KHS4 (space group P-1) was studied in r²SCAN+rVV10, where its average atomic basin volume of potassium from Bader analysis equals 21.2 Å³, its average atomic basin volume of hydrogen from Bader analysis equals 5.8 Å³ and its average atomic basin volume of sulfur from Bader analysis equals 30.0 Å³.
Within r²SCAN, of the electrons alone, at long wavelengths, RaLa4Ti4O15 (space group P-3c1) is found to have an optical anisotropy Δn of 0.117 and a refraction index of 2.366.
Within r²SCAN+rVV10, amorphous In43Al28Sn21Zn8 oxide (remark: a learned potential made the glass) is found to have a density (d) of 5.875 g/cm^3, an elastic modulus of 123.464 GPa, an average cation coordination number of 5.263, an average bond length of 2.038 Å and a formation energy of -2.150 eV per atom.
MgPbS2 (100) (space group C2/m) (14.0 Å thick film) was studied in r2SCAN, where its surface electron affinity equals 2.96 eV.
Within r2SCAN, HfTe (space group P-6m2) is found to have an imaginary dielectric function ε_2 (interband only) at 0.5 eV of 23, an imaginary dielectric function ε_2 (interband only) at 0.75 eV of 19, an imaginary dielectric function ε_2 (interband only) at 1 eV of 18, an imaginary dielectric function ε_2 (interband only) at 1.25 eV of 20, an imaginary dielectric function ε_2 (interband only) at 1.5 eV of 24 and an imaginary dielectric function ε_2 (interband only) at 2 eV of 16.
When TiS3 (P21/m) is measured, the band gap is 1.3 eV. Within r²SCAN+rVV10, titanium trisulfide (space group P2_1/m) is found to have a calculated smallest direct band-gap energy E_g,dir of 0.51 eV.
Zr2Co2Ga (space group Immm) was studied in r2SCAN, where its volume dependence of the magnetic moment, ∂ln m/∂ln V equals 3.64 and its bulk modulus −V(∂P/∂V) equals 142 GPa.
Within r²SCAN+SOC, Mg incorporated on the Ti sublattice (Mg_Ti) (12-fold site) in Ti5Se4 (space group I4/m) (on 1 of 15 sublattice sites) is found to have a DOS within ~0.4 eV of E_F of 0.695 states/eV per atom.
inverse spinel Mg2TiO4 (space group Imma) (+3% biaxial strain in the (010) plane) was studied in MACE-MPA-0 (machine-learned potential), where its strain energy equals 18.11 meV atom⁻¹ and its mean in-plane stress σ_∥ (positive = tensile) equals 8.412 GPa.
Within r²SCAN with spin–orbit coupling, Al3O3(PO4) (space group R3m) is found to have a VB spin splitting of 0.00 meV and a conduction-band spin splitting of 0.00 meV.
Ni incorporated on the Cu sublattice (Ni_Cu) in YCuTe2 (space group P3m1) was studied in r²SCAN+rVV10 with HSE06 band edges (remark: further charges may be stable), where its spectral width of the emission at room temperature (e⁻ capture, initial q = 0) equals 0.22 eV.
Within rVV10, SnW2Se4Te2 (space group P3m1) is found to have a DOS within ~0.2 eV of E_F of 0.247 states/eV per atom.
Within r2SCAN, Mg3Au (space group P6_3cm) is found to have an imaginary dielectric function ε_2 (interband only) at 0.5 eV of 53, an imaginary dielectric function ε_2 (interband only) at 0.75 eV of 35, an imaginary dielectric function ε_2 (interband only) at 1 eV of 31, an imaginary dielectric function ε_2 (interband only) at 1.25 eV of 33, an imaginary dielectric function ε_2 (interband only) at 1.5 eV of 37 and an imaginary dielectric function ε_2 (interband only) at 2 eV of 22.
Experimentally, bulk Cr2GaC (Cr2AlC type, P63/mmc) has a band gap of 0 eV (a metal, no gap). Within HSE12, the (11-20) surface of Cr2GaC (space group R-3m) (4.3 Å film) is found to have a calculated band gap E_g of 0.00 eV.
wurtzite indium arsenide (-3% isotropic strain within the (0001) plane) was studied in BEEF-vdW, where its strain energy equals 18.21 meV atom⁻¹ and its mean in-plane stress σ_∥ (positive = tensile) equals -3.360 GPa.
Within PBEsol, CsPbBr3 (space group R-3c) (-3% biaxial strain in the (0001) plane) is found to have a frequency of the lowest Γ-point optical mode (negative values denote imaginary frequencies) of -25.39 cm⁻¹.
h-boron nitride (-4.5% isotropic strain within the (0001) plane) was studied in r²SCAN+rVV10, where its electron effective mass m* equals 0.54 m₀.
Within r²SCAN+U, Cu2MnCl4 (space group Cmmm) is found to have a nearest-neighbour bond length d(Cu–Cl) of 2.25 Å and a nearest-neighbour bond length d(Mn–Cl) of 2.47 Å.
YAg2Te3 (space group C2/m) was studied in r²SCAN+rVV10, where its Ag 4d electron count per atom (filled states) equals 9.8, its normalized first moment of the occupied Ag 4d projected density of states about E_F equals -4.17 eV, its Y 4d electron count per atom (filled states) equals 2.0, its Te 5s electron count per atom (filled states) equals 1.8, its normalized first moment of the occupied Te 5s projected density of states about E_F equals -10.72 eV and its Te 5p electron count per atom (filled states) equals 4.5.
Within r²SCAN with HSE06 band edges, Sm incorporated on the Lu sublattice (Sm_Lu) in Lu2Ti4O11 (space group C2/c) (optimal growth conditions for forming the defect) (remark: further charges may be stable) is found to have a formation energy (charge 0, Fermi level at VBM) of 0.27 eV.
Within r2SCAN, Ca2Ni3 (110) (space group Cmce) (top layer a half layer of Ni, then CaNi) is found to have a surface energy of 1.21 J/m².
Within HSE06, Sr2(SO3)(SO4) (space group Cm) is found to have a calculated band gap E_g of 6.65 eV.
Within r²SCAN+U+rVV10, RbScVCl6 (space group P-31c) is found to have a Rb 4p electron count per atom (filled states) of 6.0, a band center ε_4p − E_VBM of occupied Rb states of -10.52 eV, a Sc 3d electron count per atom (filled states) of 1.5, a V 3d electron count per atom (filled states) of 3.6, a band center ε_3d − E_VBM of occupied V states of -0.85 eV and a Cl 3p electron count per atom (filled states) of 5.5.
Within r2SCAN, the O-Sc pair (O_i–Sc_Si) in 4H-silicon carbide is found to have a binding energy ((Sc_Si-O_i)⁺ from Sc_Si⁰ + O_i⁺, energy cost of separating the pair) of 1.46 eV, a binding energy ((Sc_Si-O_i)⁰ from Sc_Si⁰ + O_i⁰, energy cost of separating the pair) of 1.49 eV, a binding energy ((Sc_Si-O_i)⁻ from Sc_Si⁻ + O_i⁰, energy cost of separating the pair) of 0.90 eV and a binding energy ((Sc_Si-O_i)³⁻ from Sc_Si⁻ + O_i²⁻, energy cost of separating the pair) of 0.12 eV.